Calculated properties

VPd₂Pt₉ (P4/mmm)
functional: r²SCAN
ΔE_hull: 9 meV per atom
E_coh: 5.55 eV atom⁻¹
electronic DOS g(EF): 1.28 per eV per atom
γ_bare: 36.2 mJ/(mol K²)
density ρ: 18.62 g/cm^3
heat of formation with spin-orbit effects included: -0.215 eV atom⁻¹

La₅Mg₄Ag₄ (I4/m)
functional: r²SCAN
ΔE_hull: 47 meV per atom
E_coh: 3.12 eV atom⁻¹
electronic DOS g(EF): 1.01 per eV per atom
γ_bare: 30.9 mJ/(mol K²)
density ρ: 5.74 g/cm^3

Zr₄RhIr (I422)
functional: r²SCAN
ΔE_hull: 18 meV per atom
E_coh: 6.55 eV atom⁻¹
electronic DOS g(EF): 1.13 per eV per atom
γ_bare: 15.96 mJ/(mol K²)
density ρ: 9.06 g/cm^3
heat of formation with spin-orbit effects included: -0.662 eV atom⁻¹

La₆SbP₂S₃ (C2/m)
functional: r²SCAN+rVV10
ΔE_hull: 37 meV per atom
E_coh: 5.81 eV atom⁻¹
electronic DOS g(EF): 0.37 per eV per atom
γ_bare: 10.4 mJ/(mol K²)
density ρ: 5.58 g/cm^3
heat of formation with spin-orbit effects included: -2.099 eV atom⁻¹

Y₃CuN (Cmcm)
functional: r²SCAN
ΔE_hull: 64 meV per atom
E_coh: 5.03 eV atom⁻¹
electronic DOS g(EF): 0.48 per eV per atom
γ_bare: 5.70 mJ/(mol K²)
density ρ: 5.50 g/cm^3

La₂ScAlO (P4/mmm)
functional: r²SCAN
ΔE_hull: 58 meV per atom
E_coh: 5.11 eV atom⁻¹
electronic DOS g(EF): 1.05 per eV per atom
γ_bare: 12.30 mJ/(mol K²)
density ρ: 5.29 g/cm^3

Cu₂HgSnS₄ (Pmn2₁)
functional: r²SCAN
ΔE_hull: 10 meV per atom
E_coh: 3.30 eV atom⁻¹
electronic DOS g(EF): 0.003 per eV per atom
γ_bare: 0.056 mJ/(mol K²)
density ρ: 5.59 g/cm^3
heat of formation with spin-orbit effects included: -0.384 eV atom⁻¹
measured: Cu2HgSnS4 (tetragonal, I-42m): density 5.56 g/cm³

Nb5Ge3C (P63/mcm)
functional: r²SCAN
ΔE_hull: 0.0 meV per atom
E_coh: 6.32 eV atom⁻¹
electronic DOS g(EF): 0.38 per eV per atom
γ_bare: 8.10 mJ/(mol K²)
density ρ: 8.36 g/cm^3